According to r2SCAN+rVV10, rhombohedral La8 N1 S3 Te3 in R-3m, #166 has an elastic stiffness C11 of 107 GPa, an elastic stiffness C12 of 34.4 GPa, an elastic stiffness C13 of 47.1 GPa, an elastic stiffness C33 of 96.9 GPa, an elastic stiffness C44 of 46.4 GPa and an elastic stiffness C14 of -19.6 GPa.
At the r2SCAN with HSE06's shift level, amorphous Bi0.52Ta0.48O1.98 (remark: a learned potential made the glass) shows a theoretical Tauc gap of 3.912 eV and a refractive index at 633 nm of 2.269.
At the SevenNet-l3i5 (machine-learned potential) level, a cobalt-on-rhodium substitution (Co_{Rh}) in rhombohedral intermetallic LaRhSn2 in R-3m, #166 (1 in 8) shows a substitution energy of 1.1 eV.
At the DFT-HSE06 level, trigonal Al2 C1 S1 in P-3m1, #164 shows a theoretical smallest direct band-gap energy Eg,dir of 4.03 eV.
At the HSE06+D3 level, orthorhombic C8 O4 Te2 in Pnnm, #58 (+2% biaxial strain in the (001) plane) shows a theoretical bandgap energy of 1.7 eV.
According to r2SCAN+rVV10, monoclinic KAgZrTe3 (potassium silver zirconium telluride) in P21/m, #11 has a K-site Vzz of 0.53 ×10²¹ V/m², an EFG asymmetry (K) of 0.84, a magnitude of CQ(K) of 0.775 MHz, a position of the highest-frequency peak in the potassium NQR spectrum of 0.430 MHz, an Ag-site Vzz of -0.94 ×10²¹ V/m² and an EFG asymmetry (Ag) of 0.97.
At the r2SCAN+rVV10 level, monoclinic intermetallic BaPtBi in C2/m, #12 shows a total DOS at the Fermi energy calculated with SOC of 0.60 per eV per atom.
According to r2SCAN + spin-orbit coupling, valence-band holes in orthorhombic Mg4 S1 Te3 in Pmn21, #31 has a thermoelectric power at 600 K and a carrier density of 1e+18 cm⁻³ of 693 μV/K, a thermoelectric power at 600 K and a carrier density of 1e+19 cm⁻³ of 495 μV/K, a thermoelectric power at 600 K and a carrier density of 1e+20 cm⁻³ of 301 μV/K and a thermoelectric power at 600 K and a carrier density of 1e+21 cm⁻³ of 126 μV/K.
According to DFT-PBEsol, PuIr3B2 in P6/mmm (remark: without LO-TO splitting) has a highest-frequency Γ mode without LO–TO splitting of 654 cm^-1.
According to DFT-r2SCAN, monoclinic Ag1 B1 O2 in Cc, #9 has a formation energy relative to the convex hull of 63 meV per atom, an E_coh per atom of 5.31 eV/atom and a crystal density of 4.38 g/cm^3.
According to DFT-r2SCAN, Hf8C4ON3 in R-3m has a bulk modulus B0 of 254 GPa.
At the DFT-r2SCAN level, Cd2Mn3SSe4 in R3m (remark: not the ground state) shows a crystal density of 4.665 g/cm^3, a mean nearest-neighbor separation of 2.533 Å, a lattice parameter a of 4.211 Å, a cell length c of 51.30 Å and an average Mn-site bond length (4 nearest neighbors) of 2.550 Å.
At the DFT-HSE06 level, monoclinic Cl1 H2 Lu1 O2 in P21/m, #11 shows a theoretical smallest direct band-gap energy Eg,dir of 6.38 eV and a theoretical band gap including spin-orbit coupling of 6.36 eV.
According to DFT-r2SCAN, CaRh6SiAs3 in P-6m2 has an unscreened plasma energy of the conduction electrons of 3.22 eV, a minimum principal-axis bare plasma energy ħω_p,min of 2.97 eV, a lowest plasmon frequency of 19.86 eV, an αs (opaque sample) of 46 %, a light transmittance τv of a 10 nm layer of 22 % and a spectral width of the hyperbolic regime of 0.00 eV.
At the DFT-r2SCAN level, LuPtP in P-6m2 shows a number of electrons in occupied 5d states per Lu atom of 2.1, a centre of gravity of the occupied Lu 5d states with respect to the Fermi energy of -3.49 eV, a number of electrons in occupied 4f states per Lu atom of 14, a centre of gravity of the occupied Lu 4f states with respect to the Fermi energy of -5.21 eV, a number of electrons in occupied 5d states per Pt atom of 8.9 and a centre of gravity of the occupied Pt 5d states with respect to the Fermi energy of -4.20 eV.
According to HSE06 + spin-orbit coupling, valence-band holes in monoclinic ZnWO4 (zinc tungsten oxide) in C2/c, #15 has a highest power factor normalised by the relaxation time at room temperature of 12 ×10¹⁰ W/(m K² s), a highest power factor normalised by the relaxation time at 600 K of 26 ×10¹⁰ W/(m K² s) and a highest power factor normalised by the relaxation time at 900 K of 37 ×10¹⁰ W/(m K² s).
According to DFT-HSE06, holes in TlHoS2 in R-3m has a highest power factor normalised by the relaxation time at room temperature of 2.9 ×10¹⁰ W/(m K² s), a highest power factor normalised by the relaxation time at 600 K of 7.8 ×10¹⁰ W/(m K² s) and a highest power factor normalised by the relaxation time at 900 K of 14 ×10¹⁰ W/(m K² s).
At the DFT-PBEsol level, Sc4Mo2AsTe in Cmmm shows a crystal density of 5.894 g/cm^3, a mean nearest-neighbor separation of 2.745 Å, a lattice parameter a of 9.706 Å, a b-axis lattice constant of 11.26 Å, a cell length c of 2.960 Å and an average Mo-site bond length (6 nearest neighbors) of 2.838 Å.
At the DFT-r2SCAN level, triclinic C28H28O2P2 in P-1, #2 shows a r²SCAN energy gap without spin-orbit interaction of 4.30 eV.
According to DFT-r2SCAN, Li8PbO6 in R-3 has a modulus of rigidity (G) of 56.0 GPa, an E of 139 GPa, a Poisson ratio of 0.24, a crystal density of 4.33 g/cm^3, a bulk modulus B of 91.0 GPa and an AU of 0.81.
According to DFT-r2SCAN, orthorhombic SrAg2ZrF8 (strontium silver zirconium fluoride) in Pmmm, #47 has a minimum Zr–F interatomic distance of 2.06 Å, a minimum Sr–F interatomic distance of 2.40 Å and a minimum Ag–F interatomic distance of 2.41 Å.
At the SevenNet-l3i5 (machine-learned potential) level, monoclinic V2GaO6 (vanadium gallium oxide) in C2/m, #12 shows a bulk modulus B0 of 122 GPa.
According to DFT-r2SCAN, Y6PdS4 in Cmcm has a net magnetic moment μ of 0.1 μ_B/atom.
At the r2SCAN+U+rVV10 level, trigonal SrPbMnCl6 (strontium lead manganese chloride) in P-31c, #163 shows a DOS effective mass md* of the conduction band of 1.6 m0, a Nc at room temperature of 5e+19 cm^-3, a CB1–CB2 separation within the CBM spin channel of 0.13 eV, an effective hole mass of 3.2 m0, a valence band DOS mass of 4.2 m0 and a Nv at room temperature of 2.1e+20 cm^-3.
At the r2SCAN+rVV10 level, hexagonal antiperovskite Ba3BiN shows a formation energy relative to the convex hull of 0.0 meV per atom, an E_coh per atom of 3.89 eV/atom, a crystal density of 6.30 g/cm^3 and a ΔEf with SOC of -1.075 eV/atom.
At the Boltzmann equation in r2SCAN+U level, MnZrO3 in R-3 (temperature: 300) (remark: without scattering by spins) shows an average lattice thermal conductivity at room temperature from the Boltzmann transport equation with r2SCAN+U of 6.50 W/m-K, a r2SCAN+U phonon thermal conductivity at room temperature in the direction of poorest heat conduction of 5.83 W/m-K and a ratio of the largest to the smallest principal lattice thermal conductivity at room temperature in r2SCAN with a Hubbard U correction of 1.17.
At the r2SCAN+rVV10 level, Heusler ScPd2Ga shows a surface energy of the most stable facet and termination of 1.53 J/m^2 and a Φ (lowest-energy face, lowest-energy termination) of 4.05 eV.
According to PET-OMat-S (machine-learned potential), a neutral Ru vacancy (next to 4 Al, 1 Nb and 3 Ti) in Ti2NbRu6Al3 in C2/m (24-atom cell, from the pure elements) has a formation energy of 2.3 eV.
According to vdW-DF2, tetragonal intermetallic LaAuZn3 in I4mm, #107 has a formation energy of -0.5 eV/atom.
At the DFT-r2SCAN level, monoclinic intermetallic Sr2Ir2Ga3 in C2/m, #12 shows a number of electrons in occupied 5d states per Ir atom of 8.3, a centre of gravity of the occupied Ir 5d states with respect to the Fermi energy of -2.48 eV, a number of electrons in occupied 4s states per Ga atom of 1.3, a centre of gravity of the occupied Ga 4s states with respect to the Fermi energy of -6.63 eV, a number of electrons in occupied 4p states per Ga atom of 2.3 and a centre of gravity of the occupied Ga 4p states with respect to the Fermi energy of -3.10 eV.
According to DFT-r2SCAN, PaO(AsO4) in C2/c has a bulk modulus divided by modulus of rigidity of 1.45, a speed of longitudinal sound waves of 3.71 km/s, a transverse sound velocity of 2.22 km/s, a mean acoustic wave velocity of 2.46 km/s, a ΘD of 286 K and a κ_min of 0.69 W/m-K.
According to DFT-r2SCAN, LaMg2VN4 in Pmn21 (remark: signs depend on the cell's orientation) has a clamped-ion electro-optic coefficient r33 of 1.64 pm/V, a clamped-ion electro-optic coefficient r51 of -1.40 pm/V, a clamped-ion electro-optic coefficient r13 of -1.30 pm/V, a clamped-ion electro-optic coefficient r42 of -0.64 pm/V and a clamped-ion electro-optic coefficient r23 of -0.69 pm/V.